DFT results

## CrCo5 (Amm2), (010) surface, 7.4 Å film
DFT-r2SCAN results
remark: doubtful: it includes the strain energy of another functional's geometry
surface energy: 2.51 J/m²

## N7NiTi6(20-3) surface (C2/m)
DFT-r2SCAN results
surface energy: 1.40 J/m²